Calculated properties

ScZrOs₂ (Fm3̄m, no. 225); Ziman's formula (on r2SCAN's electron-phonon coupling, with PBEsol's spin-orbit correction); temperature coefficient of the phonon-limited resistivity at 300 K: 0.367 % per K